NbO₆SnTa (Cm), under biaxial strain of -0.5% in the (001) plane | SevenNet-l3i5 (machine-learned potential) | total energy per atom referenced to zero strain 0.430 meV atom⁻¹ | average of the two in-plane principal stresses (tension taken as positive) -0.921 GPa
RbScTe₂ (R3̄m), uniaxial [11̄00] strain of -1% | DFT-LDA | total energy per atom referenced to zero strain 0.489 meV atom⁻¹ | uniaxial stress (+ tensile, − compressive) -0.472 GPa
Al₂As₂GaInSb₂ (Pm), under biaxial strain of +0.75% in the (010) plane | MS0 | total energy per atom referenced to zero strain 1.277 meV atom⁻¹ | average of the two in-plane principal stresses (tension taken as positive) 0.991 GPa
Be₃S₂Se₂Zn (R3m), under biaxial strain of -1.5% in the (0001) plane | PET-OMAD-S (machine-learned potential) | total energy per atom referenced to zero strain 4.176 meV atom⁻¹ | average of the two in-plane principal stresses (tension taken as positive) -2.720 GPa
CdPb₄Te₅ (I4/mmm), under biaxial strain of -2% in the (001) plane | GFN1-xTB (tight binding) | total energy per atom referenced to zero strain 20.76 meV atom⁻¹ | average of the two in-plane principal stresses (tension taken as positive) -5.866 GPa
Ga₃InP₂Sb₂ (Cmm2), +3% uniaxial deformation along [100], cell otherwise fixed | N12 | total energy per atom referenced to zero strain 7.024 meV atom⁻¹ | uniaxial stress (+ tensile, − compressive) 3.066 GPa
LiNaRaSe₄Sn (I4̄), uniaxial [001] strain of +2.4% | DFT (PBEsol) | total energy per atom referenced to zero strain 1.477 meV atom⁻¹ | uniaxial stress (+ tensile, − compressive) 0.677 GPa
Al₃AsInSb₃ (P3m1), under biaxial strain of -1% in the (112̄0) plane | DFT (r2SCAN) | total energy per atom referenced to zero strain 2.122 meV atom⁻¹ | average of the two in-plane principal stresses (tension taken as positive) -1.161 GPa
Al₃As₂P (I4̄m2), under biaxial strain of -2% in the (001) plane | SG4 | total energy per atom referenced to zero strain 6.472 meV atom⁻¹ | average of the two in-plane principal stresses (tension taken as positive) -2.382 GPa
BC₄CuN₄ (P4̄3m), under biaxial strain of +1.2% in the (111) plane | DFT (r2SCAN) | total energy per atom referenced to zero strain 0.778 meV atom⁻¹ | average of the two in-plane principal stresses (tension taken as positive) 0.713 GPa
Ge₃Nb₄Ni₄Si (I4mm), uniaxial [110] strain of +1.5% | SevenNet-0 (machine-learned potential) | total energy per atom referenced to zero strain 0.598 meV atom⁻¹ | uniaxial stress (+ tensile, − compressive) 0.905 GPa
tetragonal O₃PbTi, under biaxial strain of +1.5% in the (110) plane | DFT-LDA | total energy per atom referenced to zero strain 3.651 meV atom⁻¹ | average of the two in-plane principal stresses (tension taken as positive) 3.206 GPa
Ni₂Pt₇ (P3̄1m), +2.4% equibiaxial strain in (112̄0), other strain components zero | hybrid DFT (HSE06) (remark: doubtful) | total energy per atom referenced to zero strain 24.93 meV atom⁻¹ | average of the two in-plane principal stresses (tension taken as positive) 10.78 GPa
CoGaMn₂ (F4̄3m), under biaxial strain of +0.8% in the (111) plane | SevenNet-l3i5 (machine-learned potential) | total energy per atom referenced to zero strain 0.852 meV atom⁻¹ | average of the two in-plane principal stresses (tension taken as positive) 1.366 GPa
Al₂C₃W₅ (R3̄m), -4.5% equibiaxial strain in (112̄0), other strain components zero | PET-MAD-S 1.6 (machine-learned potential) | total energy per atom referenced to zero strain 97.57 meV atom⁻¹ | average of the two in-plane principal stresses (tension taken as positive) -29.41 GPa
HfO₈Sn₃ (Cmmm), -2.25% equibiaxial strain in (100), other strain components zero | MACE-MPA-0+D3(BJ) (machine-learned potential) | total energy per atom referenced to zero strain 20.86 meV atom⁻¹ | average of the two in-plane principal stresses (tension taken as positive) -12.79 GPa
Pt₄Sc₅Sn (P4/mmm), uniaxial [100] strain of +1.6% | MACE-MPA-0 (machine-learned potential) | total energy per atom referenced to zero strain 0.873 meV atom⁻¹ | uniaxial stress (+ tensile, − compressive) 0.944 GPa
Ba₂LaNbO₆ (R3̄), under biaxial strain of +1.6% in the (0001) plane | DFT (r2SCAN) | total energy per atom referenced to zero strain 5.736 meV atom⁻¹ | average of the two in-plane principal stresses (tension taken as positive) 3.541 GPa
ordered Ga₀.₅Al₀.₅N (P4/mmm), uniaxial [100] strain of -1.5% | PET-MAD-S 1.6+D3(BJ) (machine-learned potential) | total energy per atom referenced to zero strain 3.086 meV atom⁻¹ | uniaxial stress (+ tensile, − compressive) -7.699 GPa
rock-salt CdS (Fm3̄m), under biaxial strain of +2.4% in the (111) plane | DFT (PBEsol) | total energy per atom referenced to zero strain 9.134 meV atom⁻¹ | average of the two in-plane principal stresses (tension taken as positive) 3.025 GPa
ordered Si₀.₅Ge₀.₂₅Sn₀.₂₅ (R3m), under biaxial strain of +1.6% in the (0001) plane | DFT (r2SCAN) | total energy per atom referenced to zero strain 6.027 meV atom⁻¹ | average of the two in-plane principal stresses (tension taken as positive) 2.532 GPa
Cd₂HgMgS₄ (Pm), uniaxial [001] strain of +1.2% | MS-PBEl | total energy per atom referenced to zero strain 0.502 meV atom⁻¹ | uniaxial stress (+ tensile, − compressive) 0.615 GPa
Al₈Cu (I4/mmm), +2% equibiaxial strain in (001), other strain components zero | EAM (force field) | total energy per atom referenced to zero strain 6.486 meV atom⁻¹ | average of the two in-plane principal stresses (tension taken as positive) 3.042 GPa
CsRbTe (P4/nmm), +1.5% biaxial strain in the (001) plane | DFT (r2SCAN) | total energy per atom referenced to zero strain 1.494 meV atom⁻¹ | average of the two in-plane principal stresses (tension taken as positive) 0.284 GPa